First-principles data

Q: What does SCAN give for cubic NbPtIn (F-43m)?
A: The unit-cell volume is 236.0 Å³ and the number of atoms in the cell is 12.

Q: What does AM05 give for BaMgIn3 (I-4m2)?
A: The unit-cell volume is 287.3 Å³ and the number of atoms in the cell is 10.

Q: What does BEEF-vdW give for orthorhombic AlBAsSb (Pmm2)?
A: The unit-cell volume (4 atoms) is 85.79 Å³.

Task: estimate the PBEsol result for monoclinic CoPd3GeSi3 (Pm).
Answer: unit-cell volume 112.3 Å³ and number of formula units Z 1

Task: estimate the MACE-MPA-0+D3(BJ) (machine-learned potential) result for orthorhombic Pb2ZrSnO6 (Amm2).
Answer: unit-cell volume (20 atoms) 288.9 Å³ and volume per atom 14.45 Å³

Task: estimate the PBEsol result for tetragonal In3PSb2 (P4/mmm).
Answer: unit-cell volume (Z = 1) 143.0 Å³

Q: What does GFN1-xTB (tight binding) give for monoclinic Ga3AlAsP2Sb (Cm)?
A: The unit-cell volume is 379.4 Å³ and the number of formula units Z is 2.

Task: estimate the MACE-MPA-0 (machine-learned potential) result for orthorhombic TaCuAl (Cmmm).
Answer: unit-cell volume 179.5 Å³ and number of formula units Z 4

Q: What does PBEsol give for Mo5Ir4Ni (P4/mmm)?
A: The unit-cell volume is 142.1 Å³, the number of atoms in the cell is 10 and the volume per atom is 14.21 Å³.

Q: What does r2SCAN+rVV10 give for tetragonal AgHg2AlS4 (I-4)?
A: The unit-cell volume is 370.9 Å³, the number of formula units Z is 2 and the volume per atom is 23.18 Å³.

Task: estimate the r2SCAN+U result for tetragonal NiRhO4 (I41md).
Answer: unit-cell volume 235.4 Å³ and number of formula units Z 4

Task: estimate the r²SCAN result for beta-lutetium pyrosilicate.
Answer: unit-cell volume 275.8 Å³, number of formula units Z 2 and volume per atom 12.54 Å³

Task: estimate the HSE03 result for tetragonal Ti2Fe2Rh2InAl (P-4m2).
Answer: unit-cell volume (8 atoms) 109.9 Å³

Task: estimate the r²SCAN result for monoclinic GaTaO4 (gallium tantalate) (C2/m).
Answer: unit-cell volume (24 atoms) 298.3 Å³ and volume per atom 12.43 Å³

Q: What does PET-MAD-S 1.6 (machine-learned potential) give for LiAg3Lu4Te8 (P-3m1)?
A: The unit-cell volume is 444.5 Å³ and the number of atoms in the cell is 16.

Q: What does HISS give for Ti3Mo2WB6 (C2)?
A: The unit-cell volume (Z = 2) is 240.4 Å³.

Task: estimate the PBEsol result for orthorhombic Zr2TaNbN4 (Pmm2).
Answer: unit-cell volume (8 atoms) 88.08 Å³

Q: What does PBEsol give for rock-salt SnSe (Fm-3m)?
A: The unit-cell volume (8 atoms) is 210.3 Å³.

Task: estimate the PBEsol result for monoclinic MgSnO3 (magnesium metastannate) (P21/m).
Answer: unit-cell volume 131.7 Å³ and number of atoms in the cell 10

Q: What does PBE give for tetragonal TbCo2Sn2 (P4/nmm)?
A: The unit-cell volume is 193.0 Å³ and the number of formula units Z is 2.

Task: estimate the r²SCAN result for cubic HfPdPb (F-43m).
Answer: unit-cell volume 263.1 Å³ and number of formula units Z 4

Q: What does r²SCAN give for gamma-calcium sulfate (P6222)?
A: The unit-cell volume is 265.5 Å³, the number of formula units Z is 3 and the volume per atom is 14.75 Å³.

Q: What does HSE06 give for trigonal Ta3CrW2C3 (P3m1)?
A: The unit-cell volume (9 atoms) is 112.9 Å³.

Task: estimate the r²SCAN result for Cu2ZnO4 (Fd-3m).
Answer: unit-cell volume 565.0 Å³ and number of atoms in the cell 56

Q: What does BEEF-vdW give for NiAs-type titanium monoantimonide?
A: The unit-cell volume (Z = 2) is 89.32 Å³ and the volume per atom is 22.33 Å³.

Task: estimate the r²SCAN result for Zr6Ta5C10O2 (P-3m1).
Answer: unit-cell volume (23 atoms) 278.1 Å³

Task: estimate the Stillinger-Weber (force field) result for rhombohedral CdZnTe2 (R3m).
Answer: unit-cell volume (hexagonal axes) 372.2 Å³ and number of formula units Z 3

Task: estimate the r2SCAN+rVV10 result for Hg2TeO4 (C2/c).
Answer: unit-cell volume 418.3 Å³ and number of atoms in the cell 28

Task: estimate the PET-MAD-S 1.6 (machine-learned potential) result for BaO2 (Pnma).
Answer: unit-cell volume 199.2 Å³, number of formula units Z 4 and volume per atom 16.60 Å³

Task: estimate the PBE+D3(BJ) result for trigonal Li2Pb2Mg2O5 (P-3m1).
Answer: unit-cell volume 130.2 Å³ and number of formula units Z 1

Task: estimate the PBEsol result for trigonal WTiN2 (P3m1).
Answer: unit-cell volume 78.53 Å³, number of formula units Z 2 and volume per atom 9.817 Å³

Q: What does PBEsol give for orthorhombic W2Mo3 (Fmmm)?
A: The unit-cell volume is 310.1 Å³ and the number of formula units Z is 4.